DFT results

crystal & symmetry & functional & remark & result \\
\hline
hexagonal SiO$_2$ (silicon(IV) oxide) & P6$_3$22 & rigid-ion Morse (force field) & doubtful & cell volume V (Z = 4) 204.1 Å³; volume per atom 17.01 Å³ \\
tetragonal Hf$_4$ZrFe$_5$ & P4/mmm & DFT-PBEsol & - & cell volume V 150.4 Å³; number of atoms in the cell 10; volume per atom 15.04 Å³ \\